BaCl₂O₄Sb₂Sr (space group Amm2, #38) by optB86b-vdW -> volume of the conventional unit cell 394.3 Å³, number of atoms in the cell 20, volume per atom 19.72 Å³
AsC₃Sc₅ (space group Cmcm, #63) by r²SCAN -> unit-cell volume 2233 Å³, number of formula units Z 16
PtSiTa (space group Pnma, #62) by r²SCAN -> unit cell volume 180.9 Å³, number of atoms in the cell 12
Cu₃FeNdO₁₂Ti₃ (space group R-3, #148) by r²SCAN+U -> unit cell volume (hexagonal axes, 60 atoms) 617.4 Å³, volume per atom 10.29 Å³
AlAsP₂Sb₂ (space group I-4m2, #119) by PBE -> conventional cell volume (Z = 2) 327.6 Å³
rock-salt PbTe (space group Fm-3m) by RPBE -> volume of the conventional unit cell (Z = 4) 293.1 Å³, volume per atom 36.63 Å³
Sc2TiSiO7 (space group Cm) by MACE-MPA-0 (machine-learned potential) -> unit-cell volume (22 atoms) 278.4 Å³
SrCu6Sn6 (space group Immm) by r²SCAN -> volume of the unit cell 490.9 Å³, number of atoms in the cell 26
GeNi₅ (space group C2/m, #12) by PBEsol -> unit-cell volume (12 atoms) 129.0 Å³
CoCrLi₂O₄ (space group C2/m, #12) by PBEsol -> unit cell volume (Z = 2) 131.1 Å³
OsOI2 (space group Immm) by vdW-DF-cx -> conventional cell volume 190.6 Å³, number of formula units Z 2
C₅Si₄Ta (space group R3m, #160) by SevenNet-0 (machine-learned potential) -> unit cell volume (hexagonal axes) 334.3 Å³, number of formula units Z 3, volume per atom 11.14 Å³
C15 Fe₂Lu by LAK -> conventional cell volume (Z = 8) 412.8 Å³
Al₂Si₃O₈(OH)₂·H₂O (space group P1, #1) by r²SCAN+D4 -> conventional cell volume (Z = 1) 199.2 Å³
Ta2CAs (space group R3m) by TPSS -> cell volume (hexagonal axes, 12 atoms) 170.3 Å³
Li₂Mn₂O₇Si₂ (space group Ama2, #40) by r²SCAN+U+rVV10 -> volume of the unit cell 559.0 Å³, number of formula units Z 4